KAsF6 (R-3m), Ge on As's site, in the growth that favours it most
functional: r2SCAN with HSE06 band edges
remark: further charges may be stable
defect formation energy at the valence band maximum (q = 0): 0.25 eV
defect formation energy at the valence band maximum (q = -1): 3.96 eV

LiCdInBr4 (P2_1/m)
functional: r2SCAN+rVV10
ΔE_hull: 79 meV per atom
cohesion energy: 2.73 eV/atom
density: 4.55 g/cm3

alpha-zinc thioaluminate
functional: r2SCAN meta-GGA
conduction-band effective mass: 0.44 m0

Ag5Ga(100) slab (C2/m)
functional: r2SCAN meta-GGA
E_surf: 0.9 J/m^2

YZr2Ni (P4mm)
functional: r2SCAN meta-GGA
shear modulus μ: 36.9 GPa
Young's modulus: 96.4 GPa
Poisson's ratio: 0.31
density: 6.29 g/cm3
bulk modulus under hydrostatic loading: 82.5 GPa
A_U: 0.58

SrPtGa(11-20) slab (P-6m2), 8.6 Å film
functional: r2SCAN meta-GGA
mean NN distance: 2.680 Å
distance between the top and bottom atomic planes of the slab: 6.624 Å
minimum interatomic distance: 2.412 Å

Tl5LaCl8 (I-4)
functional: r2SCAN+rVV10
hole eff. mass (ab plane): 2.2 m0
hole effective mass along the c axis: 1.2 m0

BaPdZn2 (R-3m), +3.6% biaxial strain in the (0001) plane
functional: optB88-vdW
average DOS within approximately ±0.2 eV of the Fermi level: 0.535 states/eV per atom
avg. Fermi velocity v_F: 5.464 10⁵ m/s
E_strain: 23.59 meV per atom
half-trace of the in-plane stress tensor (compression negative): 4.263 GPa

bixbyite In2O3 (Ia-3), Ge on In's site next to Mg on In's site
functional: HSE06 hybrid DFT
E_b for (Ge_In–Mg_In) (q = +1) formed from Ge_In (q = +1) + Mg_In (q = 0) (energy released on pairing): 0.19 eV
E_b for (Ge_In–Mg_In) (q = 0) formed from Ge_In (q = +1) + Mg_In (q = -1) (energy released on pairing): 0.40 eV

CsCo2As2 (I4/mmm)
functional: r2SCAN meta-GGA
ρ × λ (worst axis): 176 ×10⁻¹⁶ Ω m²

Mg2CdSe3 (Cc), Se 3d core level, reference: 2H-NbSe2, in space group 194
functional: r2SCAN meta-GGA
E_B referred to the valence-band maximum (VBM): 52.73 eV
XPS chemical shift: -0.37 eV
initial-state component of the XPS chemical shift: -1.44 eV
screening contribution to the core-level shift: 1.07 eV

AlSeF (C2/m)
functional: SevenNet-l3i5+D3(BJ) (machine-learned potential)
lowest Γ-point phonon frequency excluding acoustic modes (imaginary reported as negative): -171.8 cm^-1

CdC2N2H10Cl4 (P21/c)
functional: r2SCAN+D4
E_f: -0.6 eV/atom

IrSn (P-3m1)
functional: r2SCAN+rVV10
average DOS within approximately ±0.4 eV of the Fermi level: 0.378 states/eV per atom

InGeS3 (C2/m), -3% biaxial strain in the (001) plane
functional: rVV10
remark: doubtful: this method may have relaxed the cell to another structure than the given one
lowest Γ-point phonon frequency excluding acoustic modes (imaginary reported as negative): 34.61 cm^-1

KRe4O8F13 (C2)
functional: r2SCAN+rVV10
computed direct band gap: 3.77 eV
bandgap calculated with spin–orbit coupling (SOC): 3.59 eV

TiRuRhIn (F-43m)
functional: DFT (PBEsol)
average DOS within approximately ±0.4 eV of the Fermi level: 0.261 states/eV per atom

Mo3Rh2N (P4132)
functional: r2SCAN meta-GGA
zz component of the Mo electric-field-gradient tensor in its principal axis system: 3.80 ×10²¹ V/m²
Mo-site field-gradient asymmetry parameter: 0.86
size of the Mo NMR quadrupolar coupling C_Q: 2.02 MHz
highest nuclear quadrupole resonance frequency of molybdenum: 0.547 MHz
zz component of the Rh electric-field-gradient tensor in its principal axis system: 0.46 ×10²¹ V/m²
Rh-site field-gradient asymmetry parameter: 0.00

Zr6ZnIn (Pm-3)
functional: r2SCAN meta-GGA
partial DOS of Zr 4d states at E_F per eV and Zr atom: 0.41
partial DOS of Zn 3d states at E_F per eV and Zn atom: 0.008
partial DOS of In 5s states at E_F per eV and In atom: 0.028
partial DOS of In 5p states at E_F per eV and In atom: 0.11

δ-tantalum nitride (Fm-3m)
functional: r2SCAN meta-GGA
computed energy band gap: 0.0 eV
measured: band gap 0 eV (NaCl type, a metal, no gap)

Y2MgPdO5 (Pna21)
functional: r2SCAN meta-GGA
density: 5.37 g/cm3
formation energy with respect to competing phases: 88 meV per atom
cohesion energy: 5.99 eV/atom

RaCu2O4 (Cmmm)
functional: HSE06 hybrid DFT
magnetic moment per atom: 0.0 μB per atom

Y2Mo3O12 (Pba2), Mg on Y's site, site 4c at 0.19 0.5 0.47, in the growth that favours it most
functional: r2SCAN with HSE06 band edges
formation energy for E_F in the middle of the band gap: 1.44 eV

Rb3TiCl6 (C2/c)
functional: r2SCAN+U+rVV10
electron effective mass along a direction 3° from [001]: 10 m0
electron effective mass along the b axis: 23 m0

CsRbHg2Cl6 (C2/c)
functional: r2SCAN+rVV10
zz component of the Cs electric-field-gradient tensor in its principal axis system: 7.63 ×10²¹ V/m²
Cs-site field-gradient asymmetry parameter: 0.85
size of the Cs NMR quadrupolar coupling C_Q: 0.633 MHz
highest nuclear quadrupole resonance frequency of cesium: 0.125 MHz
Rb-site field-gradient asymmetry parameter: 1

Mn4Co3Ru (Pmmm)
functional: r2SCAN meta-GGA
nearest-neighbour Mn–Co distance: 2.44 Å
nearest-neighbour Mn–Ru distance: 2.50 Å

BaGa2Se4 (Cccm), +1.5% biaxial strain in the (010) plane
functional: r2SCAN meta-GGA
conduction-band effective mass: 0.40 m0

SmBiS3 (Pnma), (100) surface
functional: r2SCAN+rVV10
remark: 4f levels left out
surface IP: 5.6 eV

CaNi2P4 (Fddd)
functional: r2SCAN meta-GGA
imaginary part of the interband dielectric function at 0.5 eV: 33
imaginary part of the interband dielectric function at 0.75 eV: 22
imaginary part of the interband dielectric function at 1 eV: 19
imaginary part of the interband dielectric function at 1.25 eV: 15
imaginary part of the interband dielectric function at 1.5 eV: 13
imaginary part of the interband dielectric function at 2 eV: 12

GdNiGe (Pnma)
functional: r2SCAN meta-GGA
Gd 5d orbital occupancy per atom: 2.2
DOS-weighted average of E − E_F over occupied Gd 5d states: -2.60 eV
Gd 4f orbital occupancy per atom: 7.1
DOS-weighted average of E − E_F over occupied Gd 4f states: -4.92 eV
Ni 3d orbital occupancy per atom: 8.8
DOS-weighted average of E − E_F over occupied Ni 3d states: -1.77 eV

Dy3NiGaSe7 (P6_3)
functional: r2SCAN meta-GGA
Dy root mean square displacement (1D RMSD) at 298 K: 0.100 Å
Ni root mean square displacement (1D RMSD) at 298 K: 0.102 Å
Ga root mean square displacement (1D RMSD) at 298 K: 0.094 Å
Se root mean square displacement (1D RMSD) at 298 K: 0.094 Å

Pd2SnBi (Pmmn)
functional: r2SCAN meta-GGA
zz component of the Pd electric-field-gradient tensor in its principal axis system: -6.54 ×10²¹ V/m²
Pd-site field-gradient asymmetry parameter: 0.00
size of the Pd NMR quadrupolar coupling C_Q: 104 MHz
highest nuclear quadrupole resonance frequency of palladium: 31.3 MHz
zz component of the Sn electric-field-gradient tensor in its principal axis system: 6.95 ×10²¹ V/m²
Sn-site field-gradient asymmetry parameter: 0.48